Calculated properties

r2SCAN gives BaCrRuP2 (I-4m2) a plasma frequency of 3.31 eV, a rms Fermi velocity of 4.78 ×10⁵ m/s, a resistivity times mean free path of 22.2 ×10⁻¹⁶ Ω m², a lowest plasma frequency of 1.60 eV, a highest plasma frequency of 3.90 eV and a resistivity times mean free path along best axis of 16.5 ×10⁻¹⁶ Ω m².

r2SCAN predicts that Sc2PdSi3 (Cm) has a plasma frequency of 3.06 eV, a rms Fermi velocity of 3.85 ×10⁵ m/s, a resistivity times mean free path of 21.3 ×10⁻¹⁶ Ω m², a lowest plasma frequency of 2.42 eV, a highest plasma frequency of 3.45 eV and a resistivity times mean free path along best axis of 16.6 ×10⁻¹⁶ Ω m².